First-principles data

r2SCAN run on NbSe2Sn in P-6m2, no. 187 finished: net magnetic moment = 0.00 μB/formula unit
r2SCAN run on Co2Fe3Zr in Imm2, no. 44 finished: magnetic moment = 10.60 μB/formula unit
PBE run on CuIn2O4 in Fd-3m, no. 227 (remark: another spin order may be lower) finished: net moment per formula unit = 1.00 μB
r2SCAN run on OPb2Ti6 in P-3m1, no. 164 (remark: the magnetic order is undecided) finished: total spin moment = 0.00 μB/formula unit
r2SCAN run on CsNb9Se18 in P-3m1, no. 164 (remark: the magnetic order is undecided) finished: magnetic moment = 2.66 μB/formula unit
r²SCAN+U+rVV10 run on Cs6ZnFeO5 in Cm finished: magnetic moment = 0.00 μB/formula unit
PBEsol run on TaCo in Pm-3m (remark: not the ground state) finished: magnetic moment per formula unit = 1.58 μB
r²SCAN+rVV10 run on CdInGaS4 in R3m finished: magnetic moment per formula unit = 0.00 μB
LDA run on L12 Ni3Pt finished: net moment = 2.33 μB/formula unit
r2SCAN run on Ca4O5Zn in I4, no. 79 finished: net magnetisation per formula unit = 0.00 μB
HSE03 run on Co4PbSc5 in P4/mmm, no. 123 (remark: doubtful: it relaxed to a cell whose proportions differ from the given one's by over 8%; another spin order may be lower) finished: magnetic moment = 2.11 μB per formula unit
OFR2 run on Co5Ni in Pm, no. 6 (remark: another spin order may be lower) finished: total magnetic moment per formula unit = 8.88 μB